Simulation summary

crystal & space group & case & theory & remark & result \\
\hline
Co5Ni & Cmmm, orthorhombic & - & r2SCAN + SOC & - & dimensionless magnetic hardness (κ) 0.29; net spin magnetization 1.81 T \\
Ba2Zn2Bi2O & P63/mmc & electrons & r2SCAN + SOC & The undoped crystal's own electrons and holes change the coefficient by 10 μV/K or more up to 10¹⁸ per cm³ at 300 K, up to 10¹⁹ at 600 K and up to 10¹⁹ at 900 K, and the second set's often at heavier doping and lower temperature too. Those values hang on the gap, and on giving electrons and holes the same relaxation time. r2SCAN can close a real gap & thermopower at 300 K for a doping level of 1e+18 cm⁻³ -148 uV/K; thermopower at 300 K for a doping level of 1e+19 cm⁻³ -97 uV/K; thermopower at 300 K for a doping level of 1e+20 cm⁻³ -76 uV/K \\